Within r²SCAN, YCrOTe2 in C2/m is found to have a C_v(50 K) of 40.0 J/(mol K), a C_v(100 K) of 75.5 J/(mol K), a C_v(200 K) of 104.5 J/(mol K), a C_v(298 K) of 114.0 J/(mol K), a C_v(600 K) of 122.0 J/(mol K) and a C_v(1000 K) of 123.5 J/(mol K).

Within r2SCAN+rVV10, strontium triarsenide (SrAs3) in C2/m is found to have a C_v(50 K) of 37.2 J/(mol K), a C_v(100 K) of 70.0 J/(mol K), a C_v(200 K) of 90.0 J/(mol K), a C_v(298 K) of 95.2 J/(mol K), a C_v(600 K) of 98.8 J/(mol K) and a C_v(1000 K) of 99.2 J/(mol K).